K3MoO4 (Pmn2_1, no. 31) was studied in r²SCAN, with HSE06's ε∞, where its static k value equals 5.7.
Within r²SCAN+rVV10 with HSE06 band edges, rhombohedral Ga2O3(0001) covered by WSe2(0001) is found to have a VBO (WSe2 − Ga2O3) of 2.14 eV and a CBO (WSe2 − Ga2O3) of -1.08 eV.
manganese (I4/mmm, no. 139) was studied in r²SCAN, where its average net Bader charge per Mn atom equals 0.00 e.
CuScSnSe3 (Pnma, no. 62) was studied in r²SCAN, where its m*_DOS (electrons) equals 1.9 m_0, its conduction-band effective DOS at 300 K equals 6.6e+19 cm⁻³, its energy separation to the next conduction band equals 0.00 eV, its effective mass of a hole (m*_h) equals 1.4 m_0, its m*_DOS,h equals 2.5 m_0 and its effective density of states in the valence band at 300 K equals 9.7e+19 cm⁻³.
Within HSE06, RbZrS2F (P2_1/m, no. 11) is found to have a calculated lowest direct bandgap of 2.63 eV and a calculated fundamental gap including spin–orbit effects of 2.61 eV.
Sr7CaIr2O12 (R32, no. 155) was studied in r²SCAN shifted to the HSE06 gap, where its ordinary refractive index at 589 nm equals 1.25 and its index of refraction along c at a wavelength of 589 nm equals 1.69.
Within r²SCAN, Ba4Ge3O10 (I4/mmm, no. 139) (under uniaxial strain of -0.75% in the [110] direction) is found to have a V/N of 13.1 A^3/atom.
The (121) facet of AgInGeSe4 (I-4, no. 82) was studied in r²SCAN+rVV10 (remark: may be polar), where its surface energy σ equals 0.64 J/m2.
Within HSE06, the (010) facet of double perovskite La2ZnIrO6 (film 5.7 angstroms in thickness) is found to have an average distance from each atom to its closest neighbor of 2.030 Å, a geometric slab thickness excluding atomic radii of 4.881 Å and a minimum atomic pair distance r_min of 1.926 Å.
Within PBEsol+DMFT at 300 K with a fixed double counting, Ti6Mo2Mn11 (P-6m2, no. 187) (double counting: fixed, bands: pbesol, kelvin: 300) is found to have a magnetic-ion contribution to the states at the poorer edge of the DMFT gap (0 if there is no gap or a wide band sets it) of 0.00 %.
Sn3Ge5Se8 (P1, no. 1) was studied in LDA (remark: doubtful: it includes the strain energy of another functional's geometry), where its enthalpy of formation equals -0.31 eV per atom.
Na2TlCeI6 (R3, no. 146) was studied in r²SCAN+U, where its m*_DOS (electrons) equals 26 m_0, its conduction-band effective DOS at 300 K equals 3.3e+21 cm⁻³, its energy distance to the next-lowest conduction band with the same spin orientation equals 0.00 eV, its energy separation to the opposite-spin conduction band minimum equals 0.89 eV, its m*_DOS,h equals 19 m_0 and its effective density of states in the valence band at 300 K equals 2e+21 cm⁻³.
Within r²SCAN, Ba3Pd9SbP2 (P-3m1, no. 164) is found to have a real part of the dielectric function at 633 nm of 3.8 and an optical dielectric constant (imaginary part, 633 nm) of 8.7.
Within r²SCAN+rVV10, PtSnF6 (C2/m, no. 12) (temperature: 300 K) is found to have a median heat-carrier speed in the least thermally conductive direction of 1.1 km s⁻¹ and a κ-weighted median phonon lifetime for transport along the least conductive direction of 5.6 ps.
In2AlN3 (Cmc2_1, no. 36) was studied in r²SCAN, where its single-crystal elastic constant C11 equals 280 GPa, its single-crystal elastic constant C12 equals 121 GPa, its single-crystal elastic constant C13 equals 97.1 GPa, its single-crystal elastic constant C22 equals 273 GPa, its single-crystal elastic constant C23 equals 98.8 GPa and its single-crystal elastic constant C33 equals 275 GPa.
Within r²SCAN, GdMoO4Br (P-1, no. 2) is found to have a formation energy relative to the convex hull of 0.0 meV per atom, a cohesive energy per atom of 5.81 eV per atom and a calculated density of 5.21 g/cm^3.
Within r²SCAN+rVV10, C5H13NO7 (P2_1, no. 4) is found to have an E(VB) − E(VB−1) of 0.00 eV.
W(110) deposited on Y2SiO5(001) was studied in r²SCAN+rVV10 (remark: this method failed a lab check: a work of adhesion's change between two substrates), where its work of separation equals 1.46 J/m2, its work of adhesion (limited to the metal's work of cohesion) equals 1.46 J/m2 and its angle of contact equals 129 deg.
BiSbSe4 (Cm, no. 8) was studied in r²SCAN+rVV10, where its calculated density equals 6.48 g/cm^3, its energy above the lowest-energy combination of other phases equals 10 meV per atom and its cohesive energy per atom equals 2.99 eV per atom.
Within r²SCAN, scheelite-type barium tungstate (remark: doubtful) is found to have a reciprocal of the direction-averaged inverse hole effective mass of 3.059 m_0.
Within r²SCAN, LaCu2 on 6H-SiC(000-1) is found to have an interfacial energy σ of 1.21 J/m2.
Within r²SCAN+rVV10, the (01-18) facet of GaAlSb2 (R3m, no. 160) is found to have a surface energy σ of 0.73 J/m2.
Pr2(CO3)3 (I2_13, no. 199) was studied in r²SCAN, where its V_zz(C) equals 2.96 ×10²¹ V/m² and its asymmetry parameter η of the C EFG tensor equals 0.09.
Within HSE06, Pd3CuZn2 (P4/mmm, no. 123) is found to have a V/N of 13.9 A^3/atom.